At the HSE06 hybrid DFT level, Ga2AlAs3 (gallium aluminum arsenide) (space group C2221) shows a calculated lowest direct bandgap of 1.835 eV.

According to HSEsol, Mg4Hg2S5Se (space group P3m1) has a calculated lowest direct bandgap of 1.152 eV.

According to BLYP, tetragonal WO3 (space group P4/nmm) (under +6.75% shear between [100] and [001]) has a calculated lowest direct bandgap of 0.703 eV. In the lab, unstrained WO3 (P21/c) shows a smallest direct gap of 3.5 eV (direct optical gap, photoelectrochemical).

At the DFT-LDA level, TiSiC2 (space group P-4m2) (under uniaxial strain of +2% in the [001] direction) (remark: doubtful: the gap is so narrow that the bands may be crossed or inverted) shows a calculated lowest direct bandgap of 0.088 eV.

At the r2SCAN meta-GGA level, CaC2-type BaO2 (+1.5% axial strain along [001] at fixed cross-section) shows a calculated lowest direct bandgap of 2.739 eV.

At the HSE06+D3 level, OF2 (space group I41/amd) (remark: doubtful: two programs disagree under rVV10) shows a calculated lowest direct bandgap of 6.055 eV.

At the HSE06+D3 level, C2Cl4 (space group P21/c) (at p = 2 GPa) shows a calculated lowest direct bandgap of 4.677 eV and a hole effective mass mh* harmonically averaged over directions of 2.603 m₀.

According to HSE06 hybrid DFT, SrNa2S2 (strontium sodium sulfide) (space group P-3m1) (keeping the SrAg2S2 lattice) has a calculated lowest direct bandgap of 4.372 eV.

According to HSE06+D3, C7H5N3O6 (space group P-1) has a calculated lowest direct bandgap of 4.050 eV.

At the HSE06 hybrid DFT level, AgC2N3 (space group Pnma) (-3% biaxial strain in the (001) plane) shows a calculated lowest direct bandgap of 4.934 eV.

According to evGW@r²SCAN, PbFCl-type CaFCl (under biaxial strain of -2.4% in the (001) plane) has a calculated lowest direct bandgap of 10.14 eV.

At the HSE06 hybrid DFT level, SnSb4Se7 (space group P-3m1) shows a calculated lowest direct bandgap of 0.289 eV.

According to DFT (PBEsol), Ruddlesden-Popper Ba2SnO4 (space group I4/mmm) (+2% axial strain along [110] at fixed cross-section) has a calculated lowest direct bandgap of 2.998 eV.

At the PBE0@PBE level, K3Ag3As2 (potassium silver arsenide) (space group R-3m) shows a calculated lowest direct bandgap of 2.451 eV.

At the DFT-LDA level, GaAl2BP4 (space group P3m1) shows a calculated lowest direct bandgap of 0.755 eV.

According to WC, MgCdS2 (space group R3m) (+1% uniaxial strain along [0001], other dimensions held) has a calculated lowest direct bandgap of 1.882 eV.